DFT results

Formula, Space group, Functional, Remark, Result
GaBNP, P-6m2, PBE+D3(BJ), -, conventional cell volume (Z = 1) 59.33 Å³
Rh2AgSi, P4/mmm, MACE-MPA-0 (machine-learned potential), -, unit cell volume 58.00 Å³; number of atoms in the cell 4
RbCu2I2Br, Imm2, r²SCAN+rVV10, -, unit cell volume (Z = 2) 375.1 Å³
Al4FeCr3, P4/mmm, MS-B86bl, not the ground state, volume of the conventional unit cell 109.0 Å³; number of atoms in the cell 8
NiCuV, P-6m2, vdW-DF, -, unit-cell volume 37.92 Å³; number of atoms in the cell 3
W3V2CN4, P3m1, PET-OMat-S (machine-learned potential), -, volume of the conventional unit cell 97.72 Å³; number of atoms in the cell 10
Au2TiSi, Pmmm, r2SCAN meta-GGA, -, volume of the conventional unit cell 261.6 Å³; number of formula units Z 4
TiRb2I4F2, C2/m, r²SCAN+rVV10, -, conventional cell volume 619.4 Å³; number of atoms in the cell 18; volume per atom 34.41 Å³
Sn3ZrO8, P-421m, r2SCAN meta-GGA, -, volume of the conventional unit cell (Z = 2) 295.2 Å³; volume per atom 12.30 Å³
Gd2S3-type Sc2O3, -, r2SCAN meta-GGA, -, cell volume 208.2 Å³; number of formula units Z 4
TaNS, C2/m, HSE06 hybrid DFT, -, unit cell volume (24 atoms) 485.2 Å³
Ti4SiPd, P-6m2, DFT (PBE), -, cell volume V 95.34 Å³; number of formula units Z 1; volume per atom 15.89 Å³
Ta2AgAl5, P4/mmm, DFT (PBEsol), -, volume of the conventional unit cell 129.1 Å³; number of formula units Z 1
CrB, Cmcm, HSEsol, -, unit-cell volume (8 atoms) 65.20 Å³
C10H10ClNO4, P21/m, r²SCAN+rVV10, -, conventional cell volume 495.6 Å³; number of atoms in the cell 52
Cd4TeSe2S, Cm, SevenNet-l3i5 (machine-learned potential), -, unit-cell volume 974.1 Å³; number of formula units Z 4
MoTa7, I4/mmm, TM, -, conventional cell volume (16 atoms) 281.1 Å³
4H-ZnS, -, PET-OMat-S+D3(BJ) (machine-learned potential), -, volume of the conventional unit cell 155.7 Å³; number of atoms in the cell 8
PuCl3, P63/mmc, SevenNet-l3i5 (machine-learned potential), -, cell volume V 188.7 Å³; number of formula units Z 2
CrKP2S7, C2, r2SCAN meta-GGA, -, cell volume 528.9 Å³; number of formula units Z 2; volume per atom 24.04 Å³
Ru3FeV, P-1, r2SCAN meta-GGA, -, unit cell volume 131.5 Å³; number of formula units Z 2
delafossite AlCuO2, R-3m, r²SCAN+D4, -, unit-cell volume (hexagonal axes) 117.7 Å³; number of atoms in the cell 12
Mn5S8, C2/m, r²SCAN+rVV10, -, unit-cell volume (Z = 2) 462.5 Å³
Fe4Re3WP4, Pmc21, r2SCAN meta-GGA, -, conventional cell volume (24 atoms) 280.3 Å³; volume per atom 11.68 Å³
CoLa2, I4/mcm, r2SCAN meta-GGA, -, volume of the unit cell (Z = 4) 336.1 Å³
ZrOSe, P4/nmm, DFT (PBE), -, volume of the conventional unit cell 91.63 Å³; number of formula units Z 2
NiCo2RuSi8, Cmmm, DFT (PBEsol), -, volume of the unit cell (Z = 2) 317.7 Å³; volume per atom 13.24 Å³
KSeO2F, Cc, r²SCANh, -, volume of the unit cell 352.6 Å³; number of formula units Z 4
CuRb17C18O18N18, C2, r2SCAN meta-GGA, -, unit cell volume 2349 Å³; number of atoms in the cell 144; volume per atom 16.31 Å³
K3AuC4N4, R3c, r2SCAN meta-GGA, -, volume of the conventional unit cell (hexagonal axes) 1448 Å³; number of formula units Z 6
Si2GeSb4, P21/m, r2SCAN meta-GGA, -, cell volume 456.7 Å³; number of formula units Z 2
CuBi5S8, C2, r2SCAN meta-GGA, -, unit cell volume (Z = 2) 693.3 Å³